- CaBe2Ge2-type NdNi₂As₂: r²SCAN unit-cell volume 165.0 Å³, number of formula units Z 2, volume per atom 16.50 Å³
- Yb2PI in R-3m: r²SCAN unit-cell volume (hexagonal axes) 331.3 Å³, number of formula units Z 3